Cu on Y's site in YAG (Y3Al5O12) in Ia-3d was studied in r²SCAN with HSE06 band edges, where its ε(-/0) − Ev equals 1.67 eV, its Ec − ε(-/0) equals 4.58 eV, its ε(2-/-) − Ev equals 4.08 eV and its Ec − ε(2-/-) equals 2.18 eV.
Within r²SCAN+DMFT at 600 K with a fixed double counting, paramagnetic, trigonal Al2 Cr3 V1 in P-3m1 (double counting: fixed, bands: r2scan, kelvin: 600) is found to have a computed paramagnetic-phase band gap from dynamical mean-field theory of 0.0 eV, a largest screened local moment along one axis from paramagnetic DMFT of 2.10 μ_B and a maximum DMFT instantaneous local moment √⟨m_z²⟩ of 2.82 μ_B.
Within r²SCAN, the 119Sn Mössbauer spectrum of MgInSn4 in C2/m is found to have a Sn isomer shift δ (vs. CaSnO3 or SnO2) of 2.51 mm/s, a quadrupole splitting (QS) at the Sn site of 0.55 mm/s, a Vzz at the Sn nucleus of -6.50 ×10²¹ V/m² and an asymmetry parameter of the electric field gradient at Sn of 0.42.
Within r²SCAN, tetragonal Cu1 Ga4 Ir3 Y2 in P-4m2 is found to have a spectral position of the reflectivity minimum of 540 nm and a reflectivity at the bottom of the spectral dip of 49 %.
Within r²SCAN+U, LiFeSiO4 in Pc is found to have a 44 component of the elastic stiffness tensor in Voigt notation of 16.7 GPa, a 55 component of the elastic stiffness tensor in Voigt notation of 32.5 GPa, a 66 component of the elastic stiffness tensor in Voigt notation of 18.3 GPa, a 15 component of the elastic stiffness tensor in Voigt notation of -0.8 GPa, a 25 component of the elastic stiffness tensor in Voigt notation of -1.8 GPa and a 35 component of the elastic stiffness tensor in Voigt notation of 5.8 GPa.
hexagonal Fe1 S6 Ta3 in P6322 was studied in r²SCAN, where its formation enthalpy equals -1.2 eV per atom.
Within r²SCAN, tetragonal Al4 Ca2 In1 Zn3 in P-4m2 is found to have a Vzz at the Ca nucleus of 1.29 ×10²¹ V/m², an asymmetry parameter of the electric field gradient at Ca of 0.21, a magnitude of e²qQ/h at the Ca site of 1.27 MHz, a highest pure quadrupole resonance frequency of calcium of 0.272 MHz, a Vzz at the In nucleus of -6.91 ×10²¹ V/m² and an asymmetry parameter of the electric field gradient at In of 0.00.
rhombohedral Eu1 I6 Pb2 in R-3m was studied in HSE, where its computed band gap Eg equals 2.2 eV.
Within r²SCAN with spin–orbit coupling, CrNiIr2 in P4/mmm is found to have a Cr orbital moment for magnetization along the c axis of -0.006 μ_B and an orbital magnetic moment of chromium with spins along the a axis of 0.044 μ_B.
α-Cd3P2 was studied in HSE, where its computed lowest direct bandgap equals 0.67 eV. Experimentally, it has a band gap of 0.5 eV (bulk).
Within r²SCAN+rVV10, P21/c SrBiO3(011) on R-3 CaSnF6(01-12) is found to have a W_sep of 0.625 J m⁻², a shortest nearest-neighbor distance across the interface of 2.22 Å and an interface dipole of -0.622 eV.
Within r²SCAN, Zr3Au2Ga4 in C2/m is found to have an average volume of zirconium atoms by Bader partitioning of 15.3 Å3, an average volume of gold atoms by Bader partitioning of 23.6 Å3 and an average volume of gallium atoms by Bader partitioning of 17.4 Å3.
Sc5WRu6 in Cmmm was studied in r²SCAN, where its shear modulus μ equals 85.5 GPa, its Young's modulus of elasticity equals 221 GPa, its Poisson ratio equals 0.29, its crystallographic density Dx equals 8.79 g/cc, its hydrostatic bulk modulus equals 175 GPa and its universal anisotropy equals 0.27.
P-type conduction in vacancy-ordered double perovskite Cs2SnCl6 was studied in r²SCAN with spin–orbit coupling, where its thermoelectric power at 600 K and a carrier density of 1e+18 cm⁻³ equals 796 μV K⁻¹, its thermoelectric power at 600 K and a carrier density of 1e+19 cm⁻³ equals 597 μV K⁻¹, its thermoelectric power at 600 K and a carrier density of 1e+20 cm⁻³ equals 399 μV K⁻¹ and its thermoelectric power at 600 K and a carrier density of 1e+21 cm⁻³ equals 202 μV K⁻¹.
Within GGA-PBEsol, monoclinic Ir3 Sn4 in C2/m (-1.2% uniaxial strain along [100]) is found to have an average DOS within approximately ±0.2 eV of the Fermi level of 0.551 states/eV per atom, an energy difference ΔE with respect to the unstrained lattice of 1.260 meV per atom and a uniaxial stress (+ tensile, − compressive) of -1.691 GPa.
Within r²SCAN, tetragonal Ga1 O6 Rh2 in P42/mnm is found to have a V/N of 10 Å3/atom.
Within r²SCAN+rVV10, Bi4As3 in R-3m is found to have an average volume of bismuth atoms by Bader partitioning of 29.2 Å3 and an average volume of arsenic atoms by Bader partitioning of 25.6 Å3.
Within PET-OMat-S (machine-learned potential), PbCdSn2Se4 in C2/m (remark: without LO-TO splitting) is found to have a highest optical phonon frequency at Γ of 143 cm-1.
PtAu4H in R-3m was studied in r²SCAN+D4, from the Fermi surface, where its mean plasma frequency equals 7.21 eV.
Within r²SCAN+rVV10, tetragonal As4 In2 Sn1 Zn1 in I-42m is found to have a pressure coefficient of the highest-frequency mode of 5.4 cm-1/GPa, a Grüneisen constant of the highest-frequency vibration of 1.42, a smallest Gruneisen parameter of phonon modes at 50 cm-1 and above of -2.0 and a bulk modulus B of 62 GPa.
tetragonal Ag1 Au1 Ti1 Zr1 in P4mm was studied in r²SCAN, where its product of resistivity and electron mean free path along the least favourable axis equals 24.9 ×10⁻¹⁶ Ω m².
Within r²SCAN+rVV10, Sr4OCl6 in P63mc is found to have a minimum Sr–O interatomic distance of 2.34 Å and a minimum Sr–Cl interatomic distance of 2.96 Å.
CsPuP2S7 in P21/c was studied in r²SCAN+rVV10 shifted to the HSE06 gap, where its long-wavelength refractive index equals 2.09, its optical permittivity ε_opt equals 4.36, its optical constant n at 589 nm equals 2.14, its Δn (long-wavelength limit) equals 0.072, its optical birefringence at 589 nm equals 0.085 and its Abbe number equals 26.
orthorhombic Ge4 Ni7 in Imm2 was studied in PBEsol+DMFT at 600 K with a fixed double counting, paramagnetic, where its computed paramagnetic-phase band gap from dynamical mean-field theory equals 0.0 eV, its ratio of the DMFT effective mass to the band mass equals 1.35, its DMFT-calculated electronic heat capacity coefficient per f.u. equals 17.2 mJ/(mol K²), its maximum DMFT instantaneous local moment √⟨m_z²⟩ equals 1.00 μ_B and its largest screened local moment along one axis from paramagnetic DMFT equals 0.09 μ_B.